Simulation summary

r2SCAN+rVV10 gives 1T-TiS2 (P-3m1) a magnitude of C$_Q$(S) of 1.97 MHz and a highest NQR transition frequency for S of 0.983 MHz.
Meep, on r2SCAN predicts that Pt$_2$GeTe (Pmc2$_1$) has an image contrast of the mask's dense lines of 94.7 % and a mask's best-focus shift between two pitches of 7.8 nm.
HSE06 predicts that quadruple perovskite PrCu3Mn4O12 (Im-3) (remark: 4f moments left out) has a max abs(m) in Mn atomic spheres of 2.92 Bohr magnetons and a max abs(m) in Cu atomic spheres of 0.73 Bohr magnetons.
r2SCAN+U predicts that FeVF4 (Cmmm) (temperature: 300) has a relative weight of four-phonon processes in the scattering of heat-conducting phonons at 300 K (r2SCAN+U Boltzmann transport) of 14.9 % and a MFP above which phonons contribute half of κ$_L$ at 300 K from the Boltzmann transport equation with r²SCAN+U of 17.0 nm.
r2SCAN+rVV10 gives CsK$_6$O$_2$ (P$\bar{3}$1m) a magnetization of 0.013 T and a spin polarization at the Fermi level of -18 %.
r²SCAN predicts that MgIr$_2$In (Fm$\bar{3}$m) has a density ρ of 13.81 g/cm3, an average nearest-neighbor distance ⟨d$_{NN}$⟩ of 2.734 Å, a length of lattice vector a of 6.314 Å and an average nearest-neighbor distance at the 8-coordinate Ir site of 2.734 Å.
r²SCAN gives BaZnAsO (P$\bar{3}$m1) a Ba 5d projected DOS at the Fermi level (states/eV per Ba atom) of 0.002, a Zn 3d projected DOS at the Fermi level (states/eV per Zn atom) of 0.002, an As 4s projected DOS at the Fermi level (states/eV per As atom) of 0.001, an As 4p projected DOS at the Fermi level (states/eV per As atom) of 0.057 and an O 2p projected DOS at the Fermi level (states/eV per O atom) of 0.003.
HSE06 predicts that In on Ga's site next to Zn on Ga's site in zinc-blende GaAs (F-43m) has a binding energy ($\mathrm{In_{Ga}}$[0] + $\mathrm{Zn_{Ga}}$[−1] -> ($\mathrm{In_{Ga}}$–$\mathrm{Zn_{Ga}}$)[−1], positive if bound) of 0.00 eV.
LDA gives Nb$_3$Ir$_2$PdZnIn$_2$ (Amm2) a density of states within about 0.2 eV of the Fermi energy of 0.470 states/eV per atom.
r²SCAN gives Ti$_3$VS$_6$ (R$\bar{3}$) an elastic stiffness C15 of -2.1 GPa.
r²SCAN gives Sr$_2$MnPt$_4$Si$_3$ (P$\bar{4}$m2) a formation energy per atom of -0.9 eV per atom.
r²SCAN gives Sr$_3$Pd$_3$Au (C2/m) a Fermi-level density of states g(E$_F$) in the presence of SOC of 0.31 per eV per atom.
r²SCAN predicts that La$_2$Ru$_2$Ga$_3$ (P$\bar{1}$) has an absorptive part of the interband relative permittivity at 0.5 eV of 54, an absorptive part of the interband relative permittivity at 0.75 eV of 45, an absorptive part of the interband relative permittivity at 1 eV of 33, an absorptive part of the interband relative permittivity at 1.25 eV of 32, an absorptive part of the interband relative permittivity at 1.5 eV of 26 and an absorptive part of the interband relative permittivity at 2 eV of 21.
r²SCAN gives neutral $\mathrm{V_{Gd}}$ in gadolinium gallium garnet (Gd$_3$Ga$_5$O$_{12}$) (in the gadolinium-rich limit) an unrelaxed defect formation energy of 15.68 eV and a change in net magnetic moment of 4 Bohr magnetons.
r²SCAN predicts that La$_5$Ir$_2$Au$_2$ (Cmce) has a La 5d projected DOS at the Fermi level (states/eV per La atom) of 1.16, a La 4f projected DOS at the Fermi level (states/eV per La atom) of 0.12, an Ir 5d projected DOS at the Fermi level (states/eV per Ir atom) of 0.22 and an Au 5d projected DOS at the Fermi level (states/eV per Au atom) of 0.083.
r²SCAN predicts that Ti2Mn3Al (P63/mmc) has a magnetic moment per atom of 0.0 μB/atom.
r²SCAN gives Li$_2$ZnS$_2$ (P3m1) a hole effective mass m$_h$* in the (001) plane of 2.3 m_0 and a hole mass parallel to the c-axis of 0.38 m_0.
r2SCAN+rVV10 shifted to the HSE06 gap predicts that KIn$_5$Br$_6$ (C2/m) has a principal refractive index at 589 nm (51° from a) of 2.60, a n (E ∥ b, λ = 589 nm) of 2.61 and a principal refractive index at 589 nm (axis inclined 31° to c) of 2.63.
r²SCAN gives TaRhP (Pnma) a density of states within about 0.4 eV of the Fermi energy of 0.540 states/eV per atom.
PBEsol+DMFT gives Ni$_2$N (Pnnm) a calculated bandgap energy of 0.0 eV.
r²SCAN gives Fe$_5$Ni$_4$Cu (P$\bar{1}$) an average QTAIM atomic volume of Fe of 11.0 Å3, an average QTAIM atomic volume of Ni of 11.8 Å3 and an average QTAIM atomic volume of Cu of 11.3 Å3.
r²SCAN gives TlLaW2O8 (I-4) a calculated bandgap energy of 3.0 eV.
r²SCAN predicts that W$_2$Co$_3$Al (Cmmm) ((001) plane strained biaxially by -3.6%) has a volume per atom of 12 Å³/atom.
r2SCAN+rVV10 predicts that LaCuTe$_2$ (P2$_1$/c) has a volume per atom of 28 Å³/atom.
r²SCAN gives V$_5$FeIr$_4$ (P4/mmm) a nearest-neighbour V–Fe distance of 2.49 Å and a nearest-neighbour V–Ir distance of 2.62 Å.
PBEsol predicts that Ti$_3$CoRh$_2$ (P4/mmm) has a volume per atom of 14 Å³/atom.
HSE06 + SOC predicts that electron transport in TiGeO$_4$ (Cmmm) has a peak relaxation-time-normalized power factor at 600 K with S at least 100 μV K⁻¹ in absolute value of 9.8 ×10¹⁰ W/(m K² s) and a peak relaxation-time-normalized power factor at 900 K with S at least 100 μV K⁻¹ in absolute value of 21 ×10¹⁰ W/(m K² s).
r2SCAN+rVV10 predicts that NbS$_2$/1L-BiOI has an unrelaxed interfacial cleavage energy of 0.241 J m-2, an out-of-plane spacing between the 2D layer and the electrode of 3.47 Å, a WF of the contact of 6.30 eV and a VL shift on addition of the two-dimensional layer of -0.210 eV.
MS-B86bl predicts that Zr4P2Se3S (Pm) (remark: doubtful) has a density of states within about 0.2 eV of the Fermi energy of 0.342 states/eV per atom.
r2SCAN+rVV10 with HSE06 band edges predicts that $\mathrm{As_{Te}}$ in pyrite-type MgTe$_2$ (Pa$\bar{3}$) (at the allowed chemical potentials that minimize its formation energy) has an energy of defect formation with the Fermi level at the gap centre of 0.79 eV.
TM gives B2 PdCu (Pm-3m) (-1% biaxial strain in the (111) plane) a density of states within about 0.2 eV of the Fermi energy of 0.931 states/eV per atom, an average Fermi velocity of 3.199 10⁵ m/s, an E$_{strained}$ − E$_{unstrained}$ of 3.491 meV/atom and a mean biaxial stress (tension positive) of -3.841 GPa.
Boltzmann equation in r2SCAN gives BaFeTeO6 (C2) a coherence fraction κ$_C$/(κ$_P$ + κ$_C$) at 300 K from r2SCAN BTE calculations of 3.53 % and a mean relative phonon linewidth at 300 K (BTE, r2SCAN) of 1.77 %.